DFT-r2SCAN run on CsSb2S4 (P-1, no. 2) finished: conventional cell volume = 420.1 Å³, number of atoms in the cell = 14
DFT-PBEsol run on intermetallic MgTiRhGa (F-43m, no. 216) finished: unit cell volume = 235.3 Å³, number of atoms in the cell = 16
PBE0 run on KTlAu4Nb2S8 (Pm, no. 6) finished: unit cell volume = 451.0 Å³, number of formula units Z = 1
DFT-HSE06 run on Lu2Si2O7 (lutetium pyrosilicate) (P41212, no. 92) finished: volume of the unit cell = 517.0 Å³, number of formula units Z = 4, volume per atom = 11.75 Å³